Fm-3m MgO(100) on Fm-3m CoO(100) by r²SCAN+rVV10 with HSE06 band edges → valence offset (film less substrate) -1.93 eV, conduction offset (film less substrate) 1.15 eV
film of Fm-3m strontium fluoride (111) on P-3m1 MgO2H2(0001) by r²SCAN+rVV10 with HSE06 band edges → valence offset (film less substrate) -2.87 eV, conduction offset (film less substrate) -0.345 eV
film of P4mm lead titanate (210) on I4/mmm barium peroxide (001) by r²SCAN+rVV10 with HSE06 band edges → valence offset (film less substrate) 0.34 eV, conduction offset (film less substrate) -0.66 eV
P-3m1 Ba3MgNb2O9(10-12) on I-4 Cu2ZnGeTe4(100) by r²SCAN+rVV10 with HSE06 band edges → valence offset (film less substrate) -2.92 eV, conduction offset (film less substrate) 0.95 eV
film of P4/nmm lanthanum fluorosulfide (001) on F-43m gallium arsenide (110), lattice match 2 by r²SCAN+rVV10 with HSE06 band edges → valence offset (film less substrate) -2.36 eV, conduction offset (film less substrate) -1.31 eV
film of F-43m ScNiSb(110) on I4_1/amd titanium dioxide (101) by r²SCAN+rVV10 with HSE06 band edges → valence offset (film less substrate) 3.49 eV, conduction offset (film less substrate) 0.26 eV
film of R-3c alumina(0001) on Fm-3m rubidium selenide (111) by r²SCAN+rVV10 with HSE06 band edges → valence offset (film less substrate) -4.28 eV, conduction offset (film less substrate) 1.29 eV
Pnna GeAsSe(001) on R-3m MgCN2(01-12) by r²SCAN+rVV10 with HSE06 band edges → valence offset (film less substrate) 0.22 eV, conduction offset (film less substrate) -2.53 eV
film of Fm-3m cesium zirconium chloride (110) on P-4m2 AlInAs2(100) [zincblende (110)] by r²SCAN+rVV10 with HSE06 band edges → valence offset (film less substrate) -3.71 eV, conduction offset (film less substrate) -0.19 eV
film of R-3 magnesium titanate (01-12) on I4_1/amd SrCu2O2(100) by r²SCAN+rVV10 with HSE06 band edges → valence offset (film less substrate) -1.93 eV, conduction offset (film less substrate) 0.246 eV
film of C2/c strontium germanate (10-1) on P4/nmm lithium hydroxide (001) by r²SCAN+rVV10 with HSE06 band edges → valence offset (film less substrate) -0.86 eV, conduction offset (film less substrate) -1.78 eV
film of Pmc2_1 ScAlN2(110) [wurtzite (10-10)] on R-3m sodium lutetium sulfide (0001) by r²SCAN+rVV10 with HSE06 band edges → valence offset (film less substrate) -0.48 eV, conduction offset (film less substrate) 0.49 eV
film of P-4m2 CdZnTe2(100) [zincblende (110)] on C2/m aluminum niobate (001) by r²SCAN+rVV10 with HSE06 band edges → valence offset (film less substrate) 3.52 eV, conduction offset (film less substrate) -0.0680 eV
film of I4_1/a strontium molybdate (001) on F-43m copper(I) bromide (100) by r²SCAN+rVV10 with HSE06 band edges → valence offset (film less substrate) -3.45 eV, conduction offset (film less substrate) -0.46 eV
film of P4/nmm bismuth oxyfluoride (001) on P4_2/mnm magnesium fluoride (100) by r²SCAN+rVV10 with HSE06 band edges → valence offset (film less substrate) 2.53 eV
film of Pbam red lead (110) on P4_2/nmc hafnium oxide (101) by r²SCAN+rVV10 with HSE06 band edges → valence offset (film less substrate) 1.50 eV, conduction offset (film less substrate) -3.06 eV
film of I4/mmm Ba4Sb2O(001) on P-4m2 AlInAs2(001) [zincblende (100)] by r²SCAN+rVV10 with HSE06 band edges → valence offset (film less substrate) 0.41 eV, conduction offset (film less substrate) -0.03 eV
film of F-43m aluminum antimonide (110) on I-42d cadmium tin arsenide (110) by HSE06 (remark: not checked against measurements) → valence offset (film less substrate) 0.20 eV, conduction offset (film less substrate) 1.56 eV
film of P4_2/nmc zirconia(001) on P-43m copper tantalum sulfide (100) by r²SCAN+rVV10 with HSE06 band edges → valence offset (film less substrate) -3.73 eV, conduction offset (film less substrate) -0.88 eV
film of Fd-3m zinc rhodium oxide (110) on P-4m2 InGaAs2(100) [zincblende (110)] by r²SCAN+rVV10 with HSE06 band edges → valence offset (film less substrate) -0.742 eV, conduction offset (film less substrate) 1.63 eV
film of Fm-3m potassium hexafluorosilicate (111) on P6_3/mmc tungsten diselenide (0001) by r²SCAN+rVV10 with HSE06 band edges → valence offset (film less substrate) -4.74 eV, conduction offset (film less substrate) 4.05 eV
film of Fm-3m yttrium nitride (100) on Pm-3m lead titanate (100) by r²SCAN+rVV10 with HSE06 band edges → valence offset (film less substrate) 0.98 eV, conduction offset (film less substrate) -0.67 eV
film of I-42d magnesium germanium arsenide (001) on P-3m1 titanium disulfide (0001) by r²SCAN+rVV10 with HSE06 band edges → valence offset (film less substrate) -0.81 eV, conduction offset (film less substrate) 0.09 eV
R-3c Al2O3(01-12) on P63/mmc BaNiO3(11-20) by r²SCAN+rVV10 with HSE06 band edges → valence offset (film less substrate) 0.06 eV, conduction offset (film less substrate) 5.06 eV